Calculated properties

1. Al2GeMgN4 (space group I-42m, no. 121): r2SCAN average LO phonon energy 104 meV
2. CuAlTeS (space group Cc): r2SCAN average LO phonon energy 44 meV